First-principles data

indium aluminum gallium selenide (In₂AlGa₃Se₆) (P-1) (P-1 order with 40% unlike pairs) was studied in MACE-MPA-0 (machine-learned potential) (remark: doubtful: it includes the strain energy of another functional's geometry), where its total energy with respect to the Cm-ordered phase equals -7.711 meV atom⁻¹.